With MACE-MPA-0 (machine-learned potential), we obtain for Ge2STe (space group Cm) a cell volume V of 198.5 Å³ and a number of atoms in the cell of 8.
With optB88-vdW, we obtain for Sc3Sb2Se (space group Immm) a unit cell volume (12 atoms) of 287.1 Å³.